Measurements on TiAl3 (metastable L1_2, AuCu3 type, Pm-3m, 4 atoms per cell, made by splat cooling) yield a unit cell volume of 62.67 Å³.
By experiment, one obtains for CoSe (NiAs type, P63/mmc, Z = 2) a unit cell volume of 60.06 Å³.